First-principles data

When MnK₂Cl₅ (I4mm) is calculated with r²SCAN+U+rVV10 shifted to the HSE06 gap, the refractive index perpendicular to the c axis at 589 nm is 2.61 and the index of refraction for c-polarized light (589 nm) is 2.00.

When CuPd₃Hf₈ (P4/mmm) is calculated with r²SCAN, the volume-normalized absorption cross section of a small nanosphere in water (400–700 nm) is 13 μm²/μm³ and the volume-normalized absorption cross section of a small nanosphere in water (700–1350 nm) is 5.0 μm²/μm³.

When the (001) surface of Cs4PbO4 (P21/c) (ending in 2 Cs over O) is calculated with r²SCAN+rVV10, the energy of the lowest unoccupied surface state below the CBM is 0.11 eV and the azimuthally averaged tensile surface stress is 0.5 N/m.

We ran MN12-SX on CrGeO₃ (Pmma) (spins alternating (100) planes) and found that its theoretical energy band gap is 0.84 eV.

We ran HISS on In₅N₂As₂Sb (R3m) and found that its volume is 23.4 Å³ per atom.

When Ir₇Sc₄Ge₆ (Im3̄m) is calculated with r²SCAN, the lightness in the CIE L*a*b* color space is 77, the a* (CIELAB colour) is -5, the yellowness (b*) is 1 and the CIE 1976 a,b chroma is 5.

We ran SevenNet-0 (machine-learned potential) on ZnLaAs (P3m1) and found that its K0 is 65 GPa.

We ran r²SCAN+U+rVV10 on Fe₂(C₂O₄)(HPO₄)₂·2H₂O (P1̄) and found that its energy above the hull (EAH) is 31 meV per atom and its ρ is 2.70 g/cm³.